{"formula": "KLiS", "sg": "P4/nmm", "case": "temperature: 300, doping: 19", "xc": "r2SCAN", "p-type complexity factor N_v*K* at 300 K and p = 10¹⁹ cm⁻³": 4.0, "maximum p-type power factor at 300 K (τ = 10 fs) [μW/(cm K²)]": 18.9, "(S²σ)_max for hole doping along the highest-PF axis (CRTA, τ = 10 fs, T = 300 K) [μW/(cm K²)]": 27.5, "p-type PF_best/PF_worst at 300 K and the optimal doping for the best axis": 13.8}